ZrIBr (P21/m)
functional: r²SCAN+rVV10
E_form: -1.25 eV/atom

tetragonal Sc₃InAl₂N₆ (No. 99)
functional: PET-MAD-S 1.6 (machine-learned potential)
E_form: -1.47 eV/atom

AlB2-type tantalum diboride (No. 191)
functional: MACE-MPA-0 (machine-learned potential)
E_form: -0.67 eV/atom
measured: formation enthalpy = -209.2 kJ/mol (hexagonal, 298 K)

monoclinic SrSn₂GeSe₄ (No. 6)
functional: r²SCAN+rVV10
E_form: -0.83 eV/atom

hexagonal MnRhGe (No. 189)
functional: DFT-LDA
remark: doubtful: it includes the strain energy of another functional's geometry
E_form: -0.19 eV/atom

rhombohedral K₄MgSb₂ (No. 166)
functional: r²SCAN+rVV10
E_form: -0.53 eV/atom

chalcopyrite ZGP (No. 122)
functional: r2SCAN meta-GGA
E_form: -0.29 eV/atom
measured: formation enthalpy = -96.7 kJ/mol, or -0.251 eV/atom

Ac2Cu (I4/mmm)
functional: DFT (PBE)
E_form: -0.04 eV/atom